Computed values

Compound, Space group, Functional, Result
HfZr2C, Cmmm, r2SCAN, unit cell volume (Z = 2) 149.8 Å³
hexagonal boron nitride, P-6m2, optB86b-vdW, volume of the unit cell (2 atoms) 19.24 Å³; volume per atom 9.620 Å³
tetragonal LaCuPO, P4/nmm, r2SCAN+rVV10, volume of the unit cell 134.7 Å³; number of atoms in the cell 8
Sc4InN5, R-3m, PET-OMat-S (machine-learned potential), cell volume V (hexagonal axes) 354.8 Å³; number of formula units Z 3
Nb3V2W3, Cmmm, HSE06, unit cell volume 253.9 Å³; number of formula units Z 2
orthorhombic LiOH·H2O, Pmc2_1, r2SCAN+rVV10, unit cell volume 88.68 Å³; number of atoms in the cell 12
YBiIrSe5, Pm, r2SCAN+rVV10, unit-cell volume (80 atoms) 2040 Å³
A15 trichromium silicide, -, mBEEF, cell volume (8 atoms) 87.54 Å³; volume per atom 10.94 Å³
Cu5Pt4O9, I-42m, r2SCAN+U, volume of the conventional unit cell (144 atoms) 1693 Å³
Pb2MoWO8, I-4, PBEsol, cell volume V (24 atoms) 354.1 Å³
orthorhombic CuGaAsBr, I2_12_12_1, PW91, conventional cell volume 402.2 Å³; number of formula units Z 4
MgCuO2, P4/mmm, BLYP, cell volume 43.20 Å³; number of formula units Z 1